Task: estimate the DFT (r2SCAN) result for Y6GeTe3Se2 in C2/m.
Answer: calculated bandgap 0.00 eV

Task: estimate the HSE06 + SOC result for electrons in La3AgSiS7 in P63.
Answer: thermopower at room temperature for a doping level of 1e+18 cm⁻³ -552 uV/K, thermopower at room temperature for a doping level of 1e+19 cm⁻³ -355 uV/K and thermopower at room temperature for a doping level of 1e+20 cm⁻³ -164 uV/K

Task: estimate the DFT (r2SCAN) result for Y5Sc5Si6 in Amm2.
Answer: ⟨q_Bader⟩(Sc) 1.43 e and ⟨q_Bader⟩(Si) -2.24 e

Q: What does r²SCAN+rVV10 give for the tetragonal Ti5Te4(110)/rhombohedral Bi2Se3(0001) interface?
A: The shortest interfacial contact distance is 2.70 Å and the interface dipole potential is -0.84 eV.

Task: estimate the DFT (r2SCAN) result for tin(IV) pyrophosphate (SnP2O7) in P21/c.
Answer: shear modulus 40.0 GPa, Young's modulus 93.0 GPa, ν 0.16, density 3.57 g/cm³, bulk modulus (K) 42.5 GPa and A_U 1.1

Task: estimate the r²SCAN + SOC result for holes in rubidium tetrachloroaurate (RbAuCl4) in C2/c (remark: The holes are so heavy that they may hop rather than move in bands, which the calculation assumes).
Answer: thermopower at 600 K for a doping level of 1e+18 cm⁻³ 804 uV/K, thermopower at 600 K for a doping level of 1e+19 cm⁻³ 606 uV/K, thermopower at 600 K for a doping level of 1e+20 cm⁻³ 408 uV/K and thermopower at 600 K for a doping level of 1e+21 cm⁻³ 211 uV/K

Q: What does r²SCAN with HSE06 band edges give for Al incorporated on the Ti sublattice in potassium metatitanate (K2TiO3) in Cmcm?
A: The (+1/0) charge transition level below the CBM is 4.27 eV, the (0/-1) charge transition level above the VBM is 1.51 eV and the (0/-1) charge transition level below the CBM is 3.68 eV.

Q: What does DFT (r2SCAN) give for Cu2WO4 in P-1?
A: The stiffness coefficient c11 is 190 GPa, the stiffness coefficient c12 is 56.8 GPa, the stiffness coefficient c13 is 65.8 GPa, the stiffness coefficient c22 is 70.0 GPa, the stiffness coefficient c23 is 40.4 GPa and the stiffness coefficient c33 is 106 GPa.

Task: estimate the r²SCAN+U+rVV10 result for V2OF7 in Cm.
Answer: valence-band effective DOS at room temperature 1.7e+21 cm^-3, valence-band separation E_v1 − E_v2 within the VBM spin channel 1.94 eV and absolute VBM↑–VBM↓ separation 2.04 eV

Q: What does rev-vdW-DF2 give for AuAlSe2 in P-4m2?
A: The min. optical phonon freq. at Γ (imag. as negative) is -93.37 cm⁻¹.

Q: What does DFT (LDA) give for C18H8N4O2 in C2/m?
A: The calculated bandgap is 1.28 eV.

Q: What does QSGW give for CaPbTe2 in P4/mmm?
A: The calculated bandgap is 1.60 eV.